Computed values

cubic TiS2 (space group Fd-3m) by r2SCAN -> elastic constant (C11) 86.7 GPa, elastic constant (C12) 37.5 GPa, elastic constant (C44) 42.8 GPa
Al3NP2 (space group P3m1), at 5 GPa by HSE06 -> calculated smallest direct gap 0.958 eV
RaH2SiP4O14 (space group P-1) by r2SCAN -> calculated band gap 6.5 eV
thallium thulium fluoride Tl₂TmF₅ (space group Immm) by r2SCAN -> mean Bader charge (Tl) 0.87 e, mean Bader charge (Tm) 2.35 e, mean Bader charge (F) -0.82 e
ZrPtS3Te (space group P3m1), -0.5% biaxial strain in the (0001) plane by r2SCAN+D3(BJ) -> lowest optical phonon at the zone centre (negative if imaginary) 28.02 cm⁻¹
R-3c AlF3(01-12) on Pca21 HfO2(100) by r2SCAN+rVV10 -> work of separation 1.72 J/m², shortest distance across 1.83 Å, interface dipole 1.82 eV
titanium phosphide Ti₂P (space group Pnnm), (100)-oriented surface by r2SCAN -> surface energy 2.1 J/m²
Sc₄CS₃(100) (space group I4/mmm), t_film = 7.6 Å by HSE06 -> work function 2.7 eV
CaAu4Zn2 (space group I4/mmm) by r2SCAN -> shear modulus 20.3 GPa, Young's modulus 57.3 GPa, Poisson ratio 0.41, density 12.5 g/cm³, hydrostatic bulk modulus 106 GPa, universal anisotropy index 1.8
strontium calcium vanadium chloride SrCa₂VCl₈ (space group P2/m) by r2SCAN+U+rVV10 -> volume 27 Å³ per atom
ZnCoTi(PO₄)₃ (space group R3c) by r2SCAN+U -> largest spin moment within a sphere 3.06 μB, mean spin splitting in the top 1 eV of filled states 0.009 eV, mean spin splitting in the bottom 1 eV of empty states 0.003 eV, best other order less best altermagnet 9.0 meV per magnetic atom
Zr-Ni-Ag compound Zr₂Ni₂Ag (space group P4/mbm), copper atom occupying a nickel lattice site (Cu_Ni), 1 in every 12 substituted by r2SCAN -> substitution energy 0.5 eV